ordered Ge0.125Si0.875O2 in P3121, trigonal
functional: r2SCAN shifted to the HSE06 gap
long-wavelength refractive index: 1.54
clamped-ion dielectric permittivity ε(∞): 2.37
589 nm refractive index: 1.55
double refraction at long wavelengths: 0.003
birefringence (λ = 589 nm): 0.003
Abbe coefficient: 87

Mg2TiO4 in P4122, interstitial O
functional: r2SCAN with HSE06 band edges
remark: further charges may be stable
PL FWHM (300 K, hole capture, initial charge -2): 0.76 eV

NiSnTeO6 in P-31c, trigonal
functional: r2SCAN+U and HSE06
static dielectric constant: 11

Cd2GeSiP4 in I-4, tetragonal, Sm at the Cd position, Wyckoff site 2c, atomic coordinates 0, 0.5, 0.25
functional: r2SCAN with HSE06 band edges
ZPL energy for hole capture by the 0 charge state: 1.72 eV
relaxation energy for hole capture in charge state 0: 0.15 eV
average vibrational quantum for hole capture by a center of charge 0: 25 meV
ΔE_b (classical, nonradiative hole capture, q = 0): 4.09 eV
luminescence band maximum for radiative capture of a hole by the defect with charge 0: 1.57 eV
PL FWHM (300 K, hole capture, initial charge 0): 0.22 eV

CuVO(SeO3)2 in P21/c, monoclinic
functional: r2SCAN+rVV10
average Bader volume per Cu atom: 9.8 Å^3
average Bader volume per V atom: 7.3 Å^3
average Bader volume per Se atom: 15.3 Å^3
average Bader volume per O atom: 13.6 Å^3

Pt3Pd7 in Amm2
functional: PET-OMat-S (machine-learned potential)
bulk modulus: 185 GPa

β-VO(PO4)
functional: DFT-r2SCAN
number of electrons in occupied 3d states per V atom: 2.9
occupied V 3d band center relative to the valence band maximum: -3.84 eV
number of electrons in occupied 3p states per P atom: 1.0
occupied P 3p band center relative to the valence band maximum: -5.35 eV
number of electrons in occupied 2p states per O atom: 4.8
occupied O 2p band center relative to the valence band maximum: -2.99 eV

Ca2CuAu3 in Fmmm
functional: DFT-r2SCAN
worst-axis resistivity scaling figure of merit ρ_0 × λ: 23.9 ×10⁻¹⁶ Ω m²

ordered Mg0.6Zn0.4O in C2/m, monoclinic, under biaxial strain of +0.75% in the (010) plane
functional: DSH
calculated E_g^dir: 6.285 eV

Rb4TlNi3F12 in Im-3m, cubic
functional: r2SCAN+U
formation energy from the elements: -2.5 eV per atom

TaAs in P-62m
functional: HSEsol
DOS near E_F (about ±0.2 eV): 0.299 states/eV per atom

ZrNiPd in C2/m, monoclinic
functional: DFT-r2SCAN
Zr 4d PDOS at E_F (states/eV/Zr atom): 0.79
Ni 3d PDOS at E_F (states/eV/Ni atom): 0.47
Pd 4d PDOS at E_F (states/eV/Pd atom): 0.15

Sc4Pd2Cu3 in C2/m, monoclinic
functional: DFT-r2SCAN
ħω_p (intraband, unscreened): 3.81 eV
lowest of the three principal unscreened plasma energies: 3.60 eV
lowest plasmon energy ħω_pl: 12.17 eV
−Re(ε)/Im(ε) at a wavelength of 633 nm: 0.39
solar absorptance of an opaque sample: 43 %
T_lum (film thickness 10 nm): 43 %

As4Se2S3 in C2/c, -3.6% uniaxial strain along [100]
functional: r2SCAN+rVV10
calculated band gap E_g: 0.7 eV

SrLa2S2F4 in I4/mmm, (100) surface, 4.0 Å film
functional: HISS
calculated E_g^dir: 4.956 eV

α-cristobalite GeO2 in P41212, tetragonal
functional: DFT-r2SCAN
highest linear electro-optical (Pockels) coefficient: 0.28 pm/V
maximum n³r: 1.31 pm/V
largest electro-optic n³r normalised to the permittivity along the field: 0.23 pm/V